Compound & Space group & System & Functional & Remark & Result \\
\hline
rhombohedral Fe3Co3Ni(11-20) surface & R3m & 6.2 Å thick & PBEsol & - & average nearest-neighbor distance 2.365 Å; slab thickness d between the centres of the outermost atoms 5.122 Å; minimum interatomic distance 2.301 Å \\
Im-3m W(110) on Pm-3m YbIn(110) & - & - & r2SCAN+rVV10 & - & work of separation per unit area 2.99 J/m²; shortest nearest-neighbor distance across the interface 2.84 Å; Φ(W) − Φ(YbIn) 1.46 eV \\
tetragonal TiCoSi & P4/nmm & at 5 gigapascals & PBEsol+DMFT & - & maximum dynamically screened moment of a d shell in the paramagnetic state 0.174 μ_B; largest unscreened (instantaneous) d-shell local moment 1.624 μ_B; quasiparticle mass enhancement 1.248 \\
monoclinic SrCaN4 & C2 & +1% [010] uniaxial strain & MACE-MPA-0 (machine-learned potential) & without LO-TO splitting & highest phonon wavenumber at q = 0 (without LO–TO splitting) 1476 cm-1 \\
Ta2NiRh2 & Cmc21 & - & r2SCAN & - & number of 5d electrons per tantalum atom in filled states 3.8; Ta 5d-band center vs. E_F (occupied states) -3.33 eV; number of 3d electrons per nickel atom in filled states 8.8; Ni 3d-band center vs. E_F (occupied states) -2.09 eV; number of 4d electrons per rhodium atom in filled states 8.2; Rh 4d-band center vs. E_F (occupied states) -3.57 eV \\
Ba2PdCmO6 & Fm-3m & - & r2SCAN & - & minimum palladium–oxygen bond distance d_min 2.01 Å; shortest Cm–O bond length 2.18 Å; minimum barium–oxygen bond distance d_min 2.96 Å \\
rhombohedral Ta6C5 & R-3m & - & r2SCAN+D4 & - & net magnetic moment μ 0.00 μB/atom \\
trigonal Ga2Al2As3Sb & P3m1 & - & HSE06 & - & computed lowest direct bandgap 0.615 eV; orientationally averaged effective hole mass (harmonic average) 0.193 m_e; Voigt–Reuss–Hill shear modulus 41.36 GPa; E_VRH 103.1 GPa; C11 128.4 GPa; C12 43.34 GPa \\
CaPdBi2 & P4/nmm & - & r2SCAN+rVV10 & - & unsigned quadrupole coupling constant (QCC) of Pd 51.0 MHz; highest nuclear quadrupole resonance frequency of palladium 15.3 MHz \\
tetragonal SmPdSb2 & P4/nmm & - & r2SCAN & - & number of 5d electrons per samarium atom in filled states 2.2; Sm 5d-band center vs. E_F (occupied states) -2.57 eV; number of 4d electrons per palladium atom in filled states 9.4; Pd 4d-band center vs. E_F (occupied states) -3.26 eV; number of 5s electrons per antimony atom in filled states 1.6; Sb 5s-band center vs. E_F (occupied states) -9.54 eV \\
orthorhombic Mo3Ru3Co2 & Pmm2 & - & MACE-MPA-0 (machine-learned potential) & - & ΔH_f 0.14 eV per atom \\
orthorhombic MgY3Ir3Zn2(010) surface & Amm2 & 18.3 Å thick & HSE06 & - & computed band gap E_g 0.00 eV \\
BaAu2P4 & Fddd & neutral Au vacancy, Au-rich & r2SCAN & - & formation energy before relaxation 1.32 eV \\
hexagonal ZrPtGa & P-62m & - & r2SCAN & - & ΔH_f -1.07 eV per atom \\
sulvanite-type copper vanadium telluride(110) surface & - & top layer a half layer of Cu2Te2, then CuVTe2 & r2SCAN+rVV10 & - & unoccupied surface-state position below the conduction band edge 0.13 eV; isotropic part of the surface stress tensor (positive for tension) 0.2 N/m \\
AsF5 & P63/mmc & - & r2SCAN+rVV10 & - & energy above hull (E_hull) 0.0 meV atom⁻¹; E_coh per atom 3.50 eV per atom; mass density 3.43 g/cm^3 \\